Simulation summary

Q: What does r²SCAN+U give for CsPu$_2$O$_6$ (space group P$\bar{1}$, no. 2)?
A: The closest Pu–O contact distance is 1.88 Å and the closest Cs–O contact distance is 3.36 Å.

Q: What does r2SCAN give for AgAu5Zn3 (space group P63/mcm)?
A: The closest Au–Zn contact distance is 2.59 Å, the nearest-neighbour spacing d(Ag–Ag) is 2.81 Å and the nearest-neighbour spacing d(Au–Au) is 2.81 Å.

Task: estimate the r2SCAN result for GaAlO$_3$ (space group Pna2$_1$, no. 33).
Answer: closest Al–O contact distance 1.80 Å and closest Ga–O contact distance 1.81 Å

Task: estimate the r²SCAN+rVV10 result for Ba$_2$RhP (space group Amm2, no. 38).
Answer: closest Rh–P contact distance 2.40 Å, closest Ba–Rh contact distance 3.06 Å and closest Ba–P contact distance 3.11 Å

Task: estimate the r²SCAN+U result for Bi$_5$CoFe$_4$O$_{15}$ (space group P1, no. 1).
Answer: closest Co–O contact distance 1.75 Å, closest Fe–O contact distance 1.84 Å and closest Bi–O contact distance 2.20 Å

Q: What does r2SCAN give for La$_5$IrAu$_2$ (space group Pbam, no. 55)?
A: The closest La–Ir contact distance is 2.85 Å and the closest La–Au contact distance is 3.11 Å.

Q: What does r2SCAN give for Na$_2$LiBe$_2$H$_7$ (space group P$\bar{4}$2$_1$m, no. 113)?
A: The closest Be–H contact distance is 1.42 Å, the closest Li–H contact distance is 1.82 Å and the closest Na–H contact distance is 2.29 Å.

Q: What does r2SCAN give for Lu2GeO5 (space group C2/c)?
A: The closest Ge–O contact distance is 1.73 Å and the closest Lu–O contact distance is 2.14 Å.

Task: estimate the r2SCAN result for AgCrTiS$_4$ (space group P2/m, no. 10).
Answer: closest Cr–S contact distance 2.42 Å, closest Ti–S contact distance 2.42 Å and closest Ag–S contact distance 2.63 Å

Task: estimate the r²SCAN+rVV10 result for Sc$_2$IBr$_2$ (space group C2/m, no. 12).
Answer: closest Sc–Br contact distance 2.65 Å and closest Sc–I contact distance 2.86 Å

Q: What does r²SCAN+rVV10 give for C$_{28}$H$_{22}$Cl$_4$N$_2$Pt (space group P$\bar{1}$, no. 2)?
A: The closest H–C contact distance is 1.08 Å, the closest N–C contact distance is 1.15 Å, the nearest-neighbour spacing d(C–C) is 1.39 Å, the closest N–Pt contact distance is 1.95 Å and the closest Pt–Cl contact distance is 2.33 Å.

Task: estimate the r2SCAN result for Al2Am6SiS14 (space group P3).
Answer: closest Si–S contact distance 2.11 Å, closest Al–S contact distance 2.23 Å and closest Am–S contact distance 2.76 Å